* hcp niobium metal in P6_3/mmc: DFT-PBE unit cell volume (2 atoms) 37.31 Å³, volume per atom 18.66 Å³
* SnBi2O5 in Cmc2_1: DFT-HSE06 unit cell volume 524.5 Å³, number of atoms in the cell 32, volume per atom 16.39 Å³
* TiMo2Al in F-43m: MS1 volume of the conventional unit cell (Z = 4) 248.5 Å³
* AgNO3 in R3c: MACE-MPA-0 (machine-learned potential) volume of the unit cell (hexagonal axes, 30 atoms) 431.1 Å³